DFT results

r2SCAN meta-GGA gives CoIr2 (P-62m, No. 189) a formation energy per atom of 0.09 eV per atom.
PBEsol+DMFT gives PdTaF6 (Fm-3m, No. 225) (at p = 6 GPa) a largest long-lived d-shell local moment in the paramagnetic state of 0.960 Bohr magnetons and a maximum short-time (τ = 0) d-shell moment of 1.008 Bohr magnetons.